With DFT (r2SCAN), we obtain for a-Zr₄B (remark: a learned potential made the glass; not converged) a thermopower S at room temperature of 0.4 μV/K.